DFT results

[PET-OMAD-S (machine-learned potential)] Ta3W2 [R-3m]: wavenumber of the lowest-lying optical phonon at the Brillouin zone centre (negative if imaginary) = 124.2 cm-1
[r2SCAN] AsBr6Li2Na [R-3]: wavenumber of the lowest-lying optical phonon at the Brillouin zone centre (negative if imaginary) = 62.70 cm-1, orientationally averaged electronic relative permittivity ε_r,∞ = 3.816, mean long-wavelength refractive index = 1.954, birefringence Δn (n_e − n_o) = -0.199
[PET-MAD-S 1.6 (machine-learned potential)] CsIrSe2 [P63/mmc]: wavenumber of the lowest-lying optical phonon at the Brillouin zone centre (negative if imaginary) = 29.14 cm-1
[PBEsol] MoO4Sr [R-3m], constrained to the SrUO4 lattice: wavenumber of the lowest-lying optical phonon at the Brillouin zone centre (negative if imaginary) = -376.4 cm-1
[HSE06] ordered MgS0.5Te0.5 [P3m1], +2.25% isotropic strain within the (0001) plane: wavenumber of the lowest-lying optical phonon at the Brillouin zone centre (negative if imaginary) = 69.25 cm-1
[r2SCAN] ordered SnS0.5Te0.5 [R-3m]: wavenumber of the lowest-lying optical phonon at the Brillouin zone centre (negative if imaginary) = -81.16 cm-1
[PBEsol] TaTiW4 [Cmmm]: wavenumber of the lowest-lying optical phonon at the Brillouin zone centre (negative if imaginary) = 143.8 cm-1
[HSE06] NiAs-type TiSe [P63/mmc], +1% biaxial strain in the (11-20) plane: wavenumber of the lowest-lying optical phonon at the Brillouin zone centre (negative if imaginary) = 173.3 cm-1
[r2SCAN+rVV10] ZrSnSe3Te [P3m1]: wavenumber of the lowest-lying optical phonon at the Brillouin zone centre (negative if imaginary) = 20.35 cm-1
[PBEsol] Li2SiTe4Zn [I-42m]: wavenumber of the lowest-lying optical phonon at the Brillouin zone centre (negative if imaginary) = 47.20 cm-1
[PBEsol] ordered In0.25Al0.75Sb [Pmm2], +1.6% [100] uniaxial strain: wavenumber of the lowest-lying optical phonon at the Brillouin zone centre (negative if imaginary) = 44.34 cm-1
[PET-OMat-S (machine-learned potential)] MgSe2 [R-3m], +1.2% isotropic strain within the (0001) plane: wavenumber of the lowest-lying optical phonon at the Brillouin zone centre (negative if imaginary) = 83.62 cm-1